(001) NaHf₂Ta₄Bi₂ surface (space group I4/mmm) by PET-MAD, on structures that it relaxed and DFT didn't (remark: on (001), next to Bi and Hf) → Ea(H₂(g) dissociative adsorption, MLIP//MLIP) 1.89 eV, transition-state energy for H₂ dissociation (MLIP energies and geometries) 1.89 eV